Computed values

[r2SCAN] Li2PdAg2 (R-3m): electrical resistivity of a square nanowire 8 nm wide at 300 K (r2SCAN) = 7.0 micro-ohm cm
[r2SCAN] LuCo₂Si₂ (#139): electrical resistivity of a square nanowire 8 nm wide at 300 K (r2SCAN) = 18.0 micro-ohm cm